According to r2SCAN, BaCo₂N₂ (space group I4/mcm) has an average QTAIM charge of Ba of 1.37 e, an average QTAIM charge of Co of 0.58 e and an average QTAIM charge of N of -1.26 e.
At the r2SCAN level, Mg2Pt2In (space group Immm) shows an average QTAIM charge of Mg of 1.61 e, an average QTAIM charge of Pt of -1.79 e and an average QTAIM charge of In of 0.38 e.
At the r2SCAN level, V3Cr2Au (space group P4/mmm) shows an average QTAIM charge of V of 0.64 e, an average QTAIM charge of Cr of -0.35 e and an average QTAIM charge of Au of -1.21 e.
At the r2SCAN level, V6MoRu (space group Amm2) shows an average QTAIM charge of V of 0.38 e, an average QTAIM charge of Mo of -0.64 e and an average QTAIM charge of Ru of -1.64 e.
According to r2SCAN, IrSc₃ (space group Cmcm) has an average QTAIM charge of Ir of -3.20 e.
According to r2SCAN+rVV10, S₅Sn₄ (space group I4/m) has an average QTAIM charge of Sn of 1.20 e and an average QTAIM charge of S of -0.96 e.
According to r2SCAN+rVV10, CoNSr₂ (space group P4/mmm) has an average QTAIM charge of Sr of 1.11 e, an average QTAIM charge of Co of -0.63 e and an average QTAIM charge of N of -1.58 e.
According to r2SCAN, ClO₃Ra₂Sc (space group P4/nmm) has an average QTAIM charge of Ra of 1.58 e, an average QTAIM charge of Sc of 2.01 e, an average QTAIM charge of O of -1.45 e and an average QTAIM charge of Cl of -0.83 e.
At the r2SCAN level, FeCoSb6 (space group C2/m) shows an average QTAIM charge of Fe of 0.05 e, an average QTAIM charge of Co of -0.23 e and an average QTAIM charge of Sb of 0.03 e.
At the r2SCAN level, ReRuTa₃ (space group P4/mmm) shows an average QTAIM charge of Ta of 0.82 e, an average QTAIM charge of Re of -1.26 e and an average QTAIM charge of Ru of -1.20 e.
According to r2SCAN, Ir₂Sb₂TiZr (space group Pm) has an average QTAIM charge of Zr of 1.71 e, an average QTAIM charge of Ti of 1.52 e, an average QTAIM charge of Ir of -1.68 e and an average QTAIM charge of Sb of 0.07 e.
According to r2SCAN, Ge₂MnPd₈ (space group Cm) has an average QTAIM charge of Mn of 0.95 e, an average QTAIM charge of Pd of -0.25 e and an average QTAIM charge of Ge of 0.53 e.
According to r2SCAN, CuGeLa (space group P6̄m2) has an average QTAIM charge of La of 1.54 e, an average QTAIM charge of Cu of -0.46 e and an average QTAIM charge of Ge of -1.08 e.
According to r2SCAN, ZrW3Fe8 (space group P3m1) has an average QTAIM charge of Zr of 1.52 e, an average QTAIM charge of W of 0.07 e and an average QTAIM charge of Fe of -0.22 e.
According to r2SCAN+rVV10, CuPd3O8 (space group C2/m) has an average QTAIM charge of Cu of 1.45 e, an average QTAIM charge of Pd of 1.51 e and an average QTAIM charge of O of -0.75 e.
According to r2SCAN, GeTe₂Zr₆ (space group P6̄2m) has an average QTAIM charge of Zr of 0.91 e, an average QTAIM charge of Ge of -1.99 e and an average QTAIM charge of Te of -1.74 e.
At the r2SCAN level, Sr2RhPtZn (space group Imm2) shows an average QTAIM charge of Sr of 1.29 e, an average QTAIM charge of Rh of -1.13 e, an average QTAIM charge of Pt of -1.44 e and an average QTAIM charge of Zn of -0.02 e.
At the r2SCAN+rVV10 level, Au₂Br₆Ge (space group C2/c) shows an average QTAIM charge of Au of 0.21 e, an average QTAIM charge of Ge of 1.53 e and an average QTAIM charge of Br of -0.33 e.
At the r2SCAN level, MoNb₄Ta₂ (space group P1̄) shows an average QTAIM charge of Ta of -0.01 e, an average QTAIM charge of Nb of 0.14 e and an average QTAIM charge of Mo of -0.56 e.
At the r2SCAN level, HfTi4Fe5 (space group P4/mmm) shows an average QTAIM charge of Hf of 1.28 e, an average QTAIM charge of Ti of 1.31 e and an average QTAIM charge of Fe of -1.31 e.
At the r2SCAN level, Bi₃O₇Pt (space group C222₁) shows an average QTAIM charge of Bi of 2.03 e, an average QTAIM charge of Pt of 1.72 e and an average QTAIM charge of O of -1.11 e.
At the r2SCAN+rVV10 level, Cs₃I₈K₃Pb (space group R3̄m) shows an average QTAIM charge of Cs of 0.82 e, an average QTAIM charge of K of 0.83 e, an average QTAIM charge of Pb of 1.03 e and an average QTAIM charge of I of -0.75 e.
According to r2SCAN, CaMn2As2 (space group P-3m1) has an average QTAIM charge of Ca of 1.45 e, an average QTAIM charge of Mn of 0.84 e and an average QTAIM charge of As of -1.57 e.
At the r2SCAN level, F₃FrH (space group P2₁/c) shows an average QTAIM charge of Fr of 0.96 e, an average QTAIM charge of H of 0.73 e and an average QTAIM charge of F of -0.56 e.